{"formula": "ZrHfSr3O7", "sg": "I4mm, No. 107", "xc": "GGA-PBEsol", "cell volume V [Å³]": 350.9, "number of atoms in the cell": 24, "volume per atom [Å³]": 14.62}
{"formula": "Bi5In2Ga3", "sg": "I-4m2, No. 119", "xc": "PET-OMat-S (machine-learned potential)", "unit cell volume [Å³]": 728.4, "number of formula units Z": 2}